formula	symmetry	theory	shear modulus [GPa]	Young's modulus [GPa]	Poisson ratio	density [g/cm³]	hydrostatic bulk modulus [GPa]	universal anisotropy index
Sn3AlBa2	Cm	DFT (r2SCAN)	25.3	62.0	0.22	5.29	36.2	1.1
CuBa3Te2O9	P-3m1	DFT (r2SCAN)	42.9	115	0.34	6.78	119	2.3
V3GaO9	C2/c	DFT (r2SCAN)	30.3	73.9	0.22	3.12	42.6	0.63
NiTi2Zr	Cmcm	DFT (r2SCAN)	45.9	123	0.34	6.02	125	1.3